First-principles data

Within r²SCAN, UYB8 [Cmmm] is found to have a total spin moment per formula unit of 0.00 μB.
Within HSE06, Cu7Nb [Fm-3m] is found to have a total spin moment per formula unit of 2.57 μB.